Simulation summary

Compound  Space group  Functional  Result
Hf3NiC  Cmcm  DFT (r2SCAN)  interband contribution to ε_2 at 3 eV 9.3; interband contribution to ε_2 at 5 eV 8.3
Pd3Au4Al4  Immm, #71  DFT (r2SCAN)  interband contribution to ε_2 at 0.5 eV 63; interband contribution to ε_2 at 0.75 eV 47; interband contribution to ε_2 at 1 eV 38; interband contribution to ε_2 at 1.25 eV 29; interband contribution to ε_2 at 1.5 eV 20; interband contribution to ε_2 at 2 eV 18
Hg4TeSeS2  I-42m  r²SCAN+rVV10  interband contribution to ε_2 at 0.5 eV 4.5; interband contribution to ε_2 at 0.75 eV 4.2; interband contribution to ε_2 at 1 eV 4.0; interband contribution to ε_2 at 1.25 eV 4.0; interband contribution to ε_2 at 1.5 eV 4.2; interband contribution to ε_2 at 2 eV 6.4
BaAg4  Fmmm, #69  DFT (r2SCAN)  interband contribution to ε_2 at 3 eV 3.5; interband contribution to ε_2 at 5 eV 4.3
Au4In3Sb3  P3m1, #156  DFT (r2SCAN)  interband contribution to ε_2 at 3 eV 12; interband contribution to ε_2 at 5 eV 4.7
NbRu6Al5  Cmmm, #65  DFT (r2SCAN)  interband contribution to ε_2 at 3 eV 20; interband contribution to ε_2 at 5 eV 8.9
Ca2PdAuAl4  Amm2, #38  DFT (r2SCAN)  interband contribution to ε_2 at 3 eV 14; interband contribution to ε_2 at 5 eV 4.4
In3Ga3Sn8  Immm  DFT (r2SCAN)  interband contribution to ε_2 at 0.5 eV 200; interband contribution to ε_2 at 0.75 eV 129; interband contribution to ε_2 at 1 eV 89; interband contribution to ε_2 at 1.25 eV 63; interband contribution to ε_2 at 1.5 eV 45; interband contribution to ε_2 at 2 eV 25
La2Pd4As3P  P-4m2, #115  DFT (r2SCAN)  interband contribution to ε_2 at 0.5 eV 55; interband contribution to ε_2 at 0.75 eV 44; interband contribution to ε_2 at 1 eV 38; interband contribution to ε_2 at 1.25 eV 18; interband contribution to ε_2 at 1.5 eV 13; interband contribution to ε_2 at 2 eV 12
W4Ir5Ga  P4/mmm, #123  DFT (r2SCAN)  interband contribution to ε_2 at 0.5 eV 31; interband contribution to ε_2 at 0.75 eV 29; interband contribution to ε_2 at 1 eV 28; interband contribution to ε_2 at 1.25 eV 27; interband contribution to ε_2 at 1.5 eV 29; interband contribution to ε_2 at 2 eV 29
Ag4AuZn5  P4/mmm, #123  DFT (r2SCAN)  interband contribution to ε_2 at 3 eV 10; interband contribution to ε_2 at 5 eV 3.1
Sr2GaSn  P21/m, #11  DFT (r2SCAN)  interband contribution to ε_2 at 3 eV 12; interband contribution to ε_2 at 5 eV 5.4